Within r2SCAN+rVV10, C11H10N2O5S (P-1) is found to have a V_zz(S) of 6.47 ×10²¹ V/m², an electric field gradient asymmetry η at the sulfur nucleus of 0.98, an absolute value of eQV_zz/h at the sulfur nucleus of 10.9 MHz and a max. NQR freq. (S) of 6.24 MHz.
Within r²SCAN, a GaN channel with an Al0.8Be0.2O1.4 dielectric (remark: a learned potential made the glass) is found to have a dielectric layer mass density of 2.74 g/cm3 and an insulator ε_∞ of 2.59.
tetragonal TiSi3C4 (P-4m2, No. 115) was studied in PET-OMat-S (machine-learned potential) (remark: without LO-TO splitting), where its ω_max(Γ) equals 835 cm^-1.
orthorhombic OsP4 (C2221, No. 20) was studied in GGA-PBEsol (remark: doubtful), where its total (electronic + ionic) dielectric constant equals 23.4.
Within r2SCAN+rVV10, orthorhombic Ti2CBi (Pmmn, No. 59) is found to have a small-sphere absorption in water over the 400–700 nm range of 12 μm²/μm³ and a small-sphere absorption in water over the 700–1350 nm range of 5.3 μm²/μm³.
Within r²SCAN, hexagonal CrMnP2 (P63/mmc, No. 194) (in the unit cell of MnWP2) (remark: doubtful) is found to have a C11 of -191.9 GPa, a C12 of -303.8 GPa, a C13 of -69.40 GPa, a C33 of 102.2 GPa and a C44 of 107.0 GPa.
Within r2SCAN with HSE06 band edges, a native O interstitial in monoclinic ZnMg5O6 (C2/m, No. 12) (remark: further charges may be stable) is found to have a number of unpaired electrons per defect of charge +1 of 1, a number of unpaired electrons per defect of charge 0 of 0.00 and a number of unpaired electrons per defect of charge -2 of 0.00.
Ca3DyBi3 (Cc) was studied in r2SCAN+rVV10 (remark: 4f levels left out), where its convex hull distance ΔE_hull equals 0.0 meV atom⁻¹, its mass per unit volume equals 7.00 g/cm3 and its spin-orbit-corrected formation energy per atom equals -1.073 eV atom⁻¹.
monoclinic AgTl3K3Br8 (C2/m, No. 12) was studied in r2SCAN+rVV10, where its AFM ordering temperature (T_N) equals 4.9 K, its mean-field ordering temperature equals 7.1 K, its Curie–Weiss θ equals -10 K and its spin wave (SW) bandwidth W_SW equals 4.5 meV.
Ti2C (P-3m1) was studied in LDA, where its cell volume per atom equals 12.6 Å³/atom.
CsLiY2O4 (Cmcm) was studied in r²SCAN, where its convex hull distance ΔE_hull equals 0.0 meV atom⁻¹, its crystal binding energy relative to isolated atoms equals 5.77 eV atom⁻¹ and its mass per unit volume equals 5.21 g/cm3.
Within r²SCAN, RhZn5 (Cmmm) is found to have an elastic constant C11 of 175 GPa, an elastic constant C12 of 88.3 GPa, an elastic constant C13 of 122 GPa, an elastic constant C22 of 164 GPa, an elastic constant C23 of 117 GPa and an elastic constant C33 of 153 GPa.
monoclinic Pt4Rh3V2 (C2/m, No. 12) was studied in r²SCAN, where its mean atoms-in-molecules (AIM) charge on V equals 1.37 e, its mean atoms-in-molecules (AIM) charge on Rh equals -0.16 e and its mean atoms-in-molecules (AIM) charge on Pt equals -0.56 e.
Ti2Ni5Ir (Pbam) was studied in r²SCAN, where its E_form equals -0.52 eV atom⁻¹.
Within r²SCAN, tetragonal IrRhFeV (I-4m2, No. 119) is found to have a rigidity modulus of 123 GPa, a modulus of elasticity of 315 GPa, a Poisson's ratio ν of 0.28, a mass per unit volume of 12.5 g/cm3, a B of 241 GPa and a universal elastic anisotropy index of 0.80.
triclinic ordered Sr0.5Ca0.5Ge2O5 (P1, No. 1) was studied in DSH, where its absorption edge at α = 10 μm⁻¹ equals 6.827 eV, its optical reflectivity at a wavelength of 589 nm equals 8.256 %, its n(589 nm) equals 1.806, its absorption index k at 589 nm equals 0.000, its n(193 nm) equals 2.117 and its absorption index k at 193 nm equals 0.053.
Ag7V16O40 (Cm) was studied in r2SCAN+U, where its net magnetization equals 0.11 μB/atom.
Within r²SCAN, orthorhombic CaKPO4 (Pnma, No. 62) is found to have an E_form of -2.88 eV atom⁻¹.
the 2D heterostructure TiNBr/W0.25Mo0.75S2 was studied in HSE06 with r2SCAN's spin-orbit shift, where its computed band gap of W0.25Mo0.75S2 equals 2.06 eV and its computed band gap of TiNBr equals 1.60 eV.
Within r2SCAN+rVV10, the orthorhombic LiSi2N3 (110) surface (Cmc21, No. 36) is found to have a surface formation energy of 2.05 J/m^2.
tetragonal CrNiN2 (I-42d, No. 122) was studied in r²SCAN, where its V_zz(Ni) equals 0.77 ×10²¹ V/m², its electric field gradient asymmetry η at the nickel nucleus equals 0.00, its absolute value of eQV_zz/h at the nickel nucleus equals 3.02 MHz, its max. NQR freq. (Ni) equals 1.51 MHz, its V_zz(Cr) equals -1.00 ×10²¹ V/m² and its electric field gradient asymmetry η at the chromium nucleus equals 0.00.
rhombohedral SnIn2Au4 (R-3m, No. 166) was studied in r²SCAN, where its ħω_p (intraband, unscreened) equals 6.52 eV, its smallest principal value of unscreened ħω_p equals 6.46 eV, its lowest plasmon frequency equals 10.16 eV, its plasmonic quality factor −ε_1/ε_2 at 633 nm equals 1.9, its solar absorptance of an opaque sample equals 17 % and its luminous transmittance of a 10 nm thick film equals 21 %.
Within r2SCAN with HSE06 band edges, a Si antisite on the Mg site in beta-NaFeO2-type MgSiN2 is found to have a transition level ε(2+/0) measured from the VBM of 3.86 eV, a transition level ε(2+/0) measured down from the CBM of 1.67 eV, a transition level ε(0/-) measured from the VBM of 4.79 eV, a transition level ε(0/-) measured down from the CBM of 0.74 eV, a transition level ε(-/2-) measured from the VBM of 5.00 eV and a transition level ε(-/2-) measured down from the CBM of 0.53 eV.
the monoclinic La5O2NS4 (201) surface (C2/m, No. 12) (outermost layer S, subsurface N) was studied in r²SCAN, where its out-of-plane displacement of outer sulfur atoms (positive away from the slab centre) equals 0.01 Å.
triclinic C9H19Cl2N3O5Pt (P-1, No. 2) was studied in r2SCAN+rVV10, where its electron occupation of the 2p subshell per carbon atom equals 2.6, its occupied C 2p band center relative to the valence band maximum equals -4.51 eV, its electron occupation of the 2p subshell per oxygen atom equals 4.7, its occupied O 2p band center relative to the valence band maximum equals -3.09 eV, its electron occupation of the 3p subshell per chlorine atom equals 5.4 and its occupied Cl 3p band center relative to the valence band maximum equals -1.71 eV.
Within r2SCAN+rVV10 with HSE06 band edges, a Ge dopant on a P site in triclinic CuP10 (P-1, No. 2) (2i site, fractional coordinates 0.5, 0.63, 0.25, growth regime where this defect forms most readily) is found to have a defect formation energy at the valence band maximum (q = -1) of 1.46 eV.
Within r2SCAN+U+rVV10, rhombohedral VTl2RbCl6 (R-3, No. 148) is found to have a volume magnetization μ_0M of 0.080 T.
Within r²SCAN, ZrRu2Zn (P4/mmm) is found to have an E_form of -0.34 eV atom⁻¹.
Within r2SCAN+rVV10, monoclinic Sc5Cl8 (C2/m, No. 12) is found to have an elastic constant C46 of 1.5 GPa.
CB electrons in cubic SnCsCl3 was studied in HSE06 + SOC, where its peak thermoelectric power factor per relaxation time at room temperature equals 3.3 ×10¹⁰ W/(m K² s), its peak thermoelectric power factor per relaxation time at 600 K equals 15 ×10¹⁰ W/(m K² s) and its peak thermoelectric power factor per relaxation time at 900 K equals 35 ×10¹⁰ W/(m K² s).
Within MACE-MPA-0 (machine-learned potential), Ta8Nb5 (P-1) (remark: without LO-TO splitting) is found to have an ω_max(Γ) of 180 cm^-1.
Within r²SCAN, rhombohedral MoZnCa2O6 (R3, No. 146) (absolute temperature 300 K) is found to have a frequency below which phonons contribute 50% of κ_L of 69 cm^-1 and a frequency below which phonons contribute 90% of κ_L of 185 cm^-1.